Crystal & Space group & Theory & Remark & Magnetic moment [μB/formula unit] \\
\hline
Er2Co2Al & Immm & r²SCAN & 4f moments left out & 0.00 \\
MnAs2O6 & P-31m & GGA-PBE & other calculations of this phase find no net moment & 5.00 \\
V-Rh-Zn compound VRh4Zn3 & Im-3m & r²SCAN & the magnetic order is undecided & 0.55 \\
scheelite-type potassium periodate & - & HSE & - & 0.00 \\
Rb3Ni2Cl9 (rubidium nickel chloride) & P2/c & r²SCAN & - & 2.00 \\
Mn2SnF12 (manganese tin fluoride) & R-3 & r2SCAN+U & the magnetic order is undecided & 6.0 \\
(VO)2P2O7 & Pbcn & r²SCAN & - & 0.00 \\
PaMnSi2 (protactinium manganese silicide) & Cmcm & r2SCAN+rVV10 & - & 0.00 \\
AgAuP2O6 & Cm & GGA-PBE & - & 0.00 \\
Dy-Cu-Ga compound Dy2CuGa & P4/mmm & LDA+U & not the ground state & 10.42 \\
Ca6HfO8 (calcium hafnium oxide) & Fm-3m & r²SCAN & - & 0.00 \\
Tl8Bi2O7 & P2 & r²SCAN & - & 0.00 \\
KAgPO4 & Pccm & r²SCAN & - & 0.00 \\
La2Zr2O7 & Cmc21 & HSE & - & 0.00 \\
Li2CaC (lithium calcium carbide) & Fm-3m & r²SCAN & - & 0.00 \\
K4MnO3I2 & P2_1/m & r2SCAN+rVV10 & - & 0.00 \\
Ti6O2N & P-31m & r²SCAN & - & 0.00 \\
K2TlFeO4 (potassium thallium iron oxide) & I-4 & N12 & not the ground state & 4.99 \\
Ni9V2O12 (nickel vanadium oxide) & C2/m & r2SCAN+U & - & 6.00 \\
Mn-Fe compound MnFe2 & P-3m1 & WC & another spin order may be lower & 5.02 \\
NaErTi2O6 & Pmc21 & r²SCAN & 4f moments left out & 0.00 \\
MnNiPdO6 (manganese nickel palladium oxide) & P312 & MS2 & another spin order may be lower & 2.99 \\
Cu2FeO4 (copper iron oxide) & Imma & r2SCAN+U+rVV10 & - & 0.00 \\
Mn-Co-Ni compound MnCoNi6 & P4/mmm & optB88-vdW & - & 8.73 \\
Li-Mn-Pd compound Li2MnPd3 & R-3m & r²SCAN & - & 0.00 \\
Pt3Ga2As (platinum gallium arsenide) & Pnma & r²SCAN & - & 0.00 \\
PrAg2Ge2 & I4/mmm & r²SCAN & 4f moments left out & 0.00 \\
Zn3GaS4Cl & Cmc21 & r2SCAN+rVV10 & - & 0.00 \\
LiMgTaO4 (lithium magnesium tantalum oxide) & P4_122 & r²SCAN & - & 0.00 \\
Ba2Ir & Fm-3m & r2SCAN+rVV10 & - & 0.00 \\
CdP2H6Br2 & C2/m & r2SCAN+rVV10 & - & 0.00 \\
Nd2FeCoO6 & P4/mmm & GGA-PBEsol & another spin order may be lower & 10.39 \\